DFT results

1. Cu3NbO4 (space group I-42m), mobile electrons: r2SCAN with spin–orbit coupling (remark: The undoped crystal's own electrons and holes change the coefficient by 10 μV/K or more up to 10¹⁹ per cm³ at 300 K, up to 10²⁰ at 600 K and up to 10²⁰ at 900 K, and the second set's often at heavier doping and lower temperature too. Those values hang on the overlap, and on giving electrons and holes the same relaxation time. r2SCAN can close a real gap. HSE06 gives these bands a gap of 1.35 eV) Seebeck coefficient at 900 K and a carrier concentration of 1e+18 cm⁻³ -85 μV/K, Seebeck coefficient at 900 K and a carrier concentration of 1e+19 cm⁻³ -85 μV/K, Seebeck coefficient at 900 K and a carrier concentration of 1e+20 cm⁻³ -86 μV/K
2. SrGaAs (space group Pnma), valence-band holes: r2SCAN with spin–orbit coupling (remark: The undoped crystal's own electrons and holes change the coefficient by 10 μV/K or more up to 10²⁰ per cm³ at 300 K, up to 10²⁰ at 600 K and up to 10²⁰ at 900 K, and the second set's often at heavier doping and lower temperature too. Those values hang on the overlap, and on giving electrons and holes the same relaxation time. r2SCAN can close a real gap. HSE06 gives these bands no gap) Seebeck coefficient at 900 K and a carrier concentration of 1e+18 cm⁻³ 7 μV/K, Seebeck coefficient at 900 K and a carrier concentration of 1e+19 cm⁻³ 10 μV/K, Seebeck coefficient at 900 K and a carrier concentration of 1e+20 cm⁻³ 37 μV/K, Seebeck coefficient at 900 K and a carrier concentration of 1e+21 cm⁻³ 43 μV/K
3. stillwellite-type PbBPO5, mobile electrons: r2SCAN with spin–orbit coupling Seebeck coefficient at 900 K and a carrier concentration of 1e+18 cm⁻³ -758 μV/K, Seebeck coefficient at 900 K and a carrier concentration of 1e+19 cm⁻³ -560 μV/K, Seebeck coefficient at 900 K and a carrier concentration of 1e+20 cm⁻³ -362 μV/K, Seebeck coefficient at 900 K and a carrier concentration of 1e+21 cm⁻³ -168 μV/K
4. BaAg2SnS4 (space group I222), mobile electrons: r2SCAN with spin–orbit coupling (remark: The undoped crystal's own electrons and holes change the coefficient by 10 μV/K or more up to 10¹⁸ per cm³ at 900 K, and the second set's often at heavier doping and lower temperature too. Those values hang on the gap, and on giving electrons and holes the same relaxation time. r2SCAN usually makes a gap too narrow. HSE06 gives these bands a gap of 1.38 eV) Seebeck coefficient at 900 K and a carrier concentration of 1e+18 cm⁻³ -460 μV/K, Seebeck coefficient at 900 K and a carrier concentration of 1e+19 cm⁻³ -304 μV/K, Seebeck coefficient at 900 K and a carrier concentration of 1e+20 cm⁻³ -132 μV/K
5. LiBrO4·3H2O (space group P63mc), holes: r2SCAN with spin–orbit coupling Seebeck coefficient at 900 K and a carrier concentration of 1e+18 cm⁻³ 827 μV/K, Seebeck coefficient at 900 K and a carrier concentration of 1e+19 cm⁻³ 629 μV/K, Seebeck coefficient at 900 K and a carrier concentration of 1e+20 cm⁻³ 431 μV/K, Seebeck coefficient at 900 K and a carrier concentration of 1e+21 cm⁻³ 236 μV/K
6. Sr3GeO5 (space group P4/ncc), valence-band holes: HSE06 with spin–orbit coupling Seebeck coefficient at 900 K and a carrier concentration of 1e+18 cm⁻³ 871 μV/K, Seebeck coefficient at 900 K and a carrier concentration of 1e+19 cm⁻³ 673 μV/K, Seebeck coefficient at 900 K and a carrier concentration of 1e+20 cm⁻³ 474 μV/K, Seebeck coefficient at 900 K and a carrier concentration of 1e+21 cm⁻³ 275 μV/K
7. ordered W0.5Mo0.5O3 (space group R3m), valence-band holes: r2SCAN with spin–orbit coupling Seebeck coefficient at 900 K and a carrier concentration of 1e+18 cm⁻³ 854 μV/K, Seebeck coefficient at 900 K and a carrier concentration of 1e+19 cm⁻³ 656 μV/K, Seebeck coefficient at 900 K and a carrier concentration of 1e+20 cm⁻³ 457 μV/K, Seebeck coefficient at 900 K and a carrier concentration of 1e+21 cm⁻³ 259 μV/K
8. Ruddlesden–Popper Ba3Sn2O7, mobile electrons: r2SCAN with spin–orbit coupling Seebeck coefficient at 900 K and a carrier concentration of 1e+18 cm⁻³ -524 μV/K, Seebeck coefficient at 900 K and a carrier concentration of 1e+19 cm⁻³ -328 μV/K, Seebeck coefficient at 900 K and a carrier concentration of 1e+20 cm⁻³ -150 μV/K
9. Ba8Bi4H2O (space group I4/mmm), mobile electrons: r2SCAN with spin–orbit coupling (remark: The undoped crystal's own electrons and holes change the coefficient by 10 μV/K or more up to 10¹⁸ per cm³ at 600 K and up to 10¹⁹ at 900 K, and the second set's often at heavier doping and lower temperature too. Those values, of which some even have their sign reversed, hang on the gap, and on giving electrons and holes the same relaxation time. r2SCAN usually makes a gap too narrow) Seebeck coefficient at 900 K and a carrier concentration of 1e+19 cm⁻³ -217 μV/K, Seebeck coefficient at 900 K and a carrier concentration of 1e+20 cm⁻³ -221 μV/K, Seebeck coefficient at 900 K and a carrier concentration of 1e+21 cm⁻³ -106 μV/K
10. Sr2HfS4 (space group Pbam), mobile electrons: HSE06 with spin–orbit coupling Seebeck coefficient at 900 K and a carrier concentration of 1e+18 cm⁻³ -648 μV/K, Seebeck coefficient at 900 K and a carrier concentration of 1e+19 cm⁻³ -451 μV/K, Seebeck coefficient at 900 K and a carrier concentration of 1e+20 cm⁻³ -259 μV/K, Seebeck coefficient at 900 K and a carrier concentration of 1e+21 cm⁻³ -90 μV/K
11. alpha-KNO3 (space group Pnma), electrons: HSE06 with spin–orbit coupling Seebeck coefficient at 900 K and a carrier concentration of 1e+18 cm⁻³ -727 μV/K, Seebeck coefficient at 900 K and a carrier concentration of 1e+19 cm⁻³ -529 μV/K, Seebeck coefficient at 900 K and a carrier concentration of 1e+20 cm⁻³ -332 μV/K, Seebeck coefficient at 900 K and a carrier concentration of 1e+21 cm⁻³ -152 μV/K
12. ZnInGaSe2S2 (space group P1), valence-band holes: r2SCAN with spin–orbit coupling Seebeck coefficient at 900 K and a carrier concentration of 1e+18 cm⁻³ 754 μV/K, Seebeck coefficient at 900 K and a carrier concentration of 1e+19 cm⁻³ 556 μV/K, Seebeck coefficient at 900 K and a carrier concentration of 1e+20 cm⁻³ 360 μV/K, Seebeck coefficient at 900 K and a carrier concentration of 1e+21 cm⁻³ 180 μV/K
13. gamma-Si3N4 (space group Fd-3m), holes: r2SCAN with spin–orbit coupling Seebeck coefficient at 900 K and a carrier concentration of 1e+18 cm⁻³ 837 μV/K, Seebeck coefficient at 900 K and a carrier concentration of 1e+19 cm⁻³ 639 μV/K, Seebeck coefficient at 900 K and a carrier concentration of 1e+20 cm⁻³ 441 μV/K, Seebeck coefficient at 900 K and a carrier concentration of 1e+21 cm⁻³ 244 μV/K
14. ordered AgGa0.5Al0.5O2 (space group P-3m1), mobile electrons: r2SCAN with spin–orbit coupling Seebeck coefficient at 900 K and a carrier concentration of 1e+18 cm⁻³ -540 μV/K, Seebeck coefficient at 900 K and a carrier concentration of 1e+19 cm⁻³ -344 μV/K, Seebeck coefficient at 900 K and a carrier concentration of 1e+20 cm⁻³ -161 μV/K
15. ZnTa2O6 (space group Imm2), mobile electrons: r2SCAN with spin–orbit coupling Seebeck coefficient at 900 K and a carrier concentration of 1e+18 cm⁻³ -742 μV/K, Seebeck coefficient at 900 K and a carrier concentration of 1e+19 cm⁻³ -544 μV/K, Seebeck coefficient at 900 K and a carrier concentration of 1e+20 cm⁻³ -347 μV/K, Seebeck coefficient at 900 K and a carrier concentration of 1e+21 cm⁻³ -156 μV/K
16. AgMg2GaS4 (space group I-42m), holes: r2SCAN with spin–orbit coupling Seebeck coefficient at 900 K and a carrier concentration of 1e+18 cm⁻³ 841 μV/K, Seebeck coefficient at 900 K and a carrier concentration of 1e+19 cm⁻³ 642 μV/K, Seebeck coefficient at 900 K and a carrier concentration of 1e+20 cm⁻³ 444 μV/K, Seebeck coefficient at 900 K and a carrier concentration of 1e+21 cm⁻³ 248 μV/K
17. C14H18CdO12S2 (space group P-1), mobile electrons: HSE06 with spin–orbit coupling Seebeck coefficient at 900 K and a carrier concentration of 1e+18 cm⁻³ -717 μV/K, Seebeck coefficient at 900 K and a carrier concentration of 1e+19 cm⁻³ -519 μV/K, Seebeck coefficient at 900 K and a carrier concentration of 1e+20 cm⁻³ -320 μV/K, Seebeck coefficient at 900 K and a carrier concentration of 1e+21 cm⁻³ -114 μV/K
18. NaY(PO4)F (space group C2/m), mobile electrons: HSE06 with spin–orbit coupling Seebeck coefficient at 900 K and a carrier concentration of 1e+18 cm⁻³ -556 μV/K, Seebeck coefficient at 900 K and a carrier concentration of 1e+19 cm⁻³ -359 μV/K, Seebeck coefficient at 900 K and a carrier concentration of 1e+20 cm⁻³ -176 μV/K
19. BaAu2Te2 (space group I41/amd), mobile electrons: HSE06 with spin–orbit coupling Seebeck coefficient at 900 K and a carrier concentration of 1e+18 cm⁻³ -574 μV/K, Seebeck coefficient at 900 K and a carrier concentration of 1e+19 cm⁻³ -377 μV/K, Seebeck coefficient at 900 K and a carrier concentration of 1e+20 cm⁻³ -189 μV/K
20. Ag2HgSiSe4 (space group I-42m), electrons: HSE06 with spin–orbit coupling Seebeck coefficient at 900 K and a carrier concentration of 1e+18 cm⁻³ -374 μV/K, Seebeck coefficient at 900 K and a carrier concentration of 1e+19 cm⁻³ -195 μV/K, Seebeck coefficient at 900 K and a carrier concentration of 1e+20 cm⁻³ -86 μV/K
21. ordered ZnTe0.5Se0.5 (space group P3m1), valence-band holes: r2SCAN with spin–orbit coupling (remark: The undoped crystal's own electrons and holes change the coefficient by 10 μV/K or more up to 10¹⁸ per cm³ at 900 K, and the second set's often at heavier doping and lower temperature too. Those values hang on the gap, and on giving electrons and holes the same relaxation time. r2SCAN usually makes a gap too narrow. HSE06 gives these bands a gap of 1.21 eV) Seebeck coefficient at 900 K and a carrier concentration of 1e+18 cm⁻³ 488 μV/K, Seebeck coefficient at 900 K and a carrier concentration of 1e+19 cm⁻³ 367 μV/K, Seebeck coefficient at 900 K and a carrier concentration of 1e+20 cm⁻³ 189 μV/K, Seebeck coefficient at 900 K and a carrier concentration of 1e+21 cm⁻³ 74 μV/K
22. SrPtO3 (space group Cmcm), mobile electrons: r2SCAN with spin–orbit coupling (remark: The undoped crystal's own electrons and holes change the coefficient by 10 μV/K or more up to 10¹⁸ per cm³ at 900 K, and the second set's often at heavier doping and lower temperature too. Those values hang on the gap, and on giving electrons and holes the same relaxation time. r2SCAN usually makes a gap too narrow. HSE06 gives these bands a gap of 2.86 eV) Seebeck coefficient at 900 K and a carrier concentration of 1e+18 cm⁻³ -782 μV/K, Seebeck coefficient at 900 K and a carrier concentration of 1e+19 cm⁻³ -631 μV/K, Seebeck coefficient at 900 K and a carrier concentration of 1e+20 cm⁻³ -434 μV/K, Seebeck coefficient at 900 K and a carrier concentration of 1e+21 cm⁻³ -239 μV/K
23. BaYCuSe3 (space group Cmcm), valence-band holes: HSE06 with spin–orbit coupling Seebeck coefficient at 900 K and a carrier concentration of 1e+18 cm⁻³ 635 μV/K, Seebeck coefficient at 900 K and a carrier concentration of 1e+19 cm⁻³ 438 μV/K, Seebeck coefficient at 900 K and a carrier concentration of 1e+20 cm⁻³ 250 μV/K, Seebeck coefficient at 900 K and a carrier concentration of 1e+21 cm⁻³ 98 μV/K
24. MgGaRhO4 (space group Imma), electrons: r2SCAN with spin–orbit coupling (remark: The undoped crystal's own electrons and holes change the coefficient by 10 μV/K or more up to 10¹⁸ per cm³ at 900 K, and the second set's often at heavier doping and lower temperature too. Those values hang on the gap, and on giving electrons and holes the same relaxation time. r2SCAN usually makes a gap too narrow. HSE06 gives these bands a gap of 2.60 eV) Seebeck coefficient at 900 K and a carrier concentration of 1e+18 cm⁻³ -598 μV/K, Seebeck coefficient at 900 K and a carrier concentration of 1e+19 cm⁻³ -415 μV/K, Seebeck coefficient at 900 K and a carrier concentration of 1e+20 cm⁻³ -240 μV/K, Seebeck coefficient at 900 K and a carrier concentration of 1e+21 cm⁻³ -131 μV/K